Computed values

When S at an interstitial site in HfTiPd6 [P63/mmc, No. 194] is calculated with r2SCAN, the binding energy of an extra sulfur atom to the host lattice is -1.73 eV, the relaxation volume of one S interstitial is 22.1 Å3 and the ΔM_tot of the cell on adding one S atom is 0.00 μ_B.